First-principles data

[r²SCAN] Ti2Cd7B2 (P-6m2): unit cell volume (Z = 1) = 192.4 Å³
[r²SCAN] Ti2CuGa (P4/mmm): unit cell volume = 59.72 Å³, number of formula units Z = 1